At the r2SCAN+U level, TlFeO2 (space group P21) shows an atomic volume of 17.9 A^3/atom. According to DFT-r2SCAN, Zn3AgCa2Ge4 (space group P-4m2) has an ε1 at 633 nm of 2.5 and an imaginary permittivity ε″ at 633 nm of 20. At the DFT-r2SCAN level, NiCa2As2 (space group C2/m) shows an ε1 at 633 nm of 5.4 and an imaginary permittivity ε″ at 633 nm of 13. According to DFT-HSE06, the terbium self-interstitial in Tb2SiCl2 (space group P-3m1) (remark: 4f levels left out) has an ε(+3/+2) − Ev of 0.07 eV and an Ec − ε(+3/+2) of 0.12 eV. At the r2SCAN+rVV10 with HSE06 band edges level, tellurium on the bismuth site in BiSb3Te6 (space group Cm) shows a number of unpaired electrons in the +1 charge state of 0.00 and a number of unpaired electrons in the 0 charge state of 1. According to DFT-r2SCAN, double perovskite TaLa2NaO6 has a self-trapping energy EST for electrons of 0.69 eV, a self-trapped electron level depth of 1.76 eV and a depth of the self-trapped electron level on Ta of 1.76 eV. At the DFT-r2SCAN level, TiNbMo2 (space group Fm-3m) shows a K0 of 202 GPa. According to DFT-r2SCAN, ZnSrO2(100) (space group Pnma) (5.8 Å film) has a surface ionization energy of 5.23 eV. At the DFT-r2SCAN level, V4MnSe8 (space group F-43m) shows a K0 of 61 GPa. At the HSE06 with spin–orbit coupling level, the junction between AlAsP (50% P) and AlGaP (18.75% Al), coherently strained to (001)-oriented GaP shows a conduction band offset Ec(Al0.1875Ga0.8125P) − Ec(AlAs0.5P0.5) of 0.467 eV, a valence band offset Ev(AlAs0.5P0.5) − Ev(Al0.1875Ga0.8125P) of -0.086 eV, a calculated energy gap of AlAs0.5P0.5 of 1.852 eV and a calculated energy gap of Al0.1875Ga0.8125P of 2.233 eV. According to DFT-r2SCAN, ZnBeGe2As4 (space group I-4) (at 600 K) has a phonon frequency at which cumulative κ_lat reaches 50% of the total of 52 cm⁻¹ and a phonon frequency at which cumulative κ_lat reaches 90% of the total of 106 cm⁻¹. According to DFT-r2SCAN, Au2NbMg (space group P4/mmm) has a K0 of 131 GPa. At the r2SCAN+rVV10 level, P21/m MoTe2(001) on R3m GeTe(11-20) (remark: this method failed a lab check: work of separation) shows an ideal work of separation (W_sep) of 0.29 J m⁻². At the rSCAN level, PtK2Cl6 (space group P4/mnc) shows a direction-averaged hole mass mh (harmonic mean) of 2.694 m₀. According to HSE06+D3(BJ), BiBa2Sb3O8 (space group Cm) has a calculated Eg (direct) of 4.192 eV. According to DFT-r2SCAN, Hf2Ni3Pt3 (space group Pmmm) has a total DOS at the Fermi energy calculated with SOC of 0.12 per eV per atom and a spin-orbit-corrected cohesive energy E_coh of 5.98 eV per atom.